First-principles data

Q: What does DFT-r2SCAN give for Hf4NbIn3 in No. 123?
A: The absorption cross section per unit volume of a small sphere in water from 400 to 700 nm is 12 μm²/μm³ and the absorption cross section per unit volume of a small sphere in water from 700 to 1350 nm is 4.4 μm²/μm³.

Task: estimate the r2SCAN+U shifted to the HSE06 gap result for CuFeV2O7 in No. 5.
Answer: refractive index for 589 nm light polarised at an angle of 23° to the a-axis 2.32, principal refractive index at 589 nm (axis inclined 39° to c) 2.96 and n (E ∥ b, λ = 589 nm) 3.17

Task: estimate the r2SCAN+rVV10 result for indium oxide chloride in No. 59 (absolute temperature 300 K).
Answer: κL ∥ a (within one 100 nm grain) 7.1 W/mK, b-axis κph within one 100 nm crystallite 6.3 W/mK and phonon thermal conductivity in the c direction inside one 100 nm grain 0.54 W/mK

Q: What does r2SCAN+U and HSE06 give for TiV7O12 in P1 (remark: signs depend on the cell's orientation)?
A: The d21 is -1.1 pC/N, the d22 is -1.9 pC/N, the d23 is 1.3 pC/N, the d24 is -0.6 pC/N, the d25 is 13.4 pC/N and the d26 is 6.7 pC/N.

Q: What does r2SCAN with HSE06 band edges give for the v_O defect in Bi6ZnO7(PO4)2 in No. 5 (direct coordinates 0.03 0.23 0.16, Wyckoff symbol 4c) (remark: further charges may be stable)?
A: The photoluminescence linewidth at 300 K for recombination of a valence-band hole with the defect in charge state 0 is 0.61 eV.

Task: estimate the r2SCAN+rVV10 result for C5H11Cl2O3V in No. 2.
Answer: bulk modulus 14 GPa

Task: estimate the DFT-r2SCAN result for Ni5GaSb in No. 123.
Answer: average QTAIM charge of Ni -0.13 e, average QTAIM charge of Ga 0.44 e and average QTAIM charge of Sb 0.21 e

Q: What does DFT-r2SCAN give for CaMg4Pd in No. 51?
A: The hyperbolic spectral bandwidth Δ(ħω) is 0.00 eV and the average interband ε₂ between 800 and 2500 nm is 37.

Task: estimate the r2SCAN with HSE06 band edges result for the Y_As defect in zircon-type yttrium orthoarsenate in No. 141.
Answer: (-/2-) defect level above the top of the valence band 2.78 eV and (-/2-) defect level below the bottom of the conduction band 3.33 eV

Task: estimate the r2SCAN+rVV10 with HSE06 band edges result for NaN3 (11-20) with an InGaN2 (100) [wurtzite (11-20)] overlayer.
Answer: valence band offset Ev(InGaN2) − Ev(NaN3) 1.16 eV and conduction band offset Ec(InGaN2) − Ec(NaN3) -2.48 eV

Task: estimate the r2SCAN with HSE06 band edges result for S vacancy in Co3InSnS2 in R-3m (in the growth that favours it most).
Answer: defect formation energy at the valence band maximum (q = 0) 1.89 eV and defect formation energy at the valence band maximum (q = -2) 3.56 eV

Task: estimate the DFT-r2SCAN result for Fe3InGe2 in No. 191.
Answer: bulk modulus 118 GPa

Q: What does DFT-r2SCAN give for InGa4 in No. 69?
A: The absorption cross section per unit volume of a small sphere in water from 400 to 700 nm is 2.4 μm²/μm³ and the absorption cross section per unit volume of a small sphere in water from 700 to 1350 nm is 0.79 μm²/μm³.

Task: estimate the DFT-r2SCAN result for Ca2MgIn3 in No. 69.
Answer: Ca 3d partial density of states at the Fermi level per eV per Ca atom 0.42, In 5s partial density of states at the Fermi level per eV per In atom 0.046 and In 5p partial density of states at the Fermi level per eV per In atom 0.38

Q: What does DFT-r2SCAN give for Ti2ZnN in No. 194 (spin-orbit: if heavy)?
A: The logarithmic average phonon frequency ω_log is 18.0 meV, the clean-limit λL (r2SCAN, SOC-corrected where applicable) is 65 nm, the intrinsic coherence length ξ0 (r²SCAN, SOC-corrected where applicable) is 484 nm, the spread of the SC gap Δ(k) over the FS (r2SCAN, incl. any SOC correction) is 224 % and the λ⟨ω²⟩ (r2SCAN, with any SOC correction) is 412 meV².

Q: What does r2SCAN+rVV10 give for La5In2Bi2 in No. 64?
A: The absolute value of eQV_zz/h at the bismuth nucleus is 99.9 MHz and the highest zero-field quadrupole resonance frequency of the Bi nuclei is 16.1 MHz.